Calculated properties

Q: What does r²SCAN+rVV10 with HSE06 band edges give for the Cr$_{Sc}$ defect in ScPSe$_3$S (space group P$\bar{1}$) (in the growth that favours it most)?
A: The formation energy at the VBM for charge state +2 is 0.69 eV, the formation energy at the VBM for charge state +1 is 0.30 eV and the formation energy at the VBM for charge state 0 is 0.58 eV.